{"compound": "Hg2RbF8", "space_group": "P-1", "method": "r²SCAN", "plasma frequency [eV]": 1.26, "rms Fermi velocity [×10⁵ m/s]": 1.64, "resistivity times mean free path [×10⁻¹⁶ Ω m²]": 52.4, "lowest plasma frequency [eV]": 0.07, "highest plasma frequency [eV]": 2.18, "resistivity times mean free path along best axis [×10⁻¹⁶ Ω m²]": 17.6}
{"compound": "La2ZnSi3", "space_group": "P-6m2", "method": "r²SCAN", "plasma frequency [eV]": 2.88, "rms Fermi velocity [×10⁵ m/s]": 5.99, "resistivity times mean free path [×10⁻¹⁶ Ω m²]": 38.3, "lowest plasma frequency [eV]": 1.77, "highest plasma frequency [eV]": 3.30, "resistivity times mean free path along best axis [×10⁻¹⁶ Ω m²]": 30.2}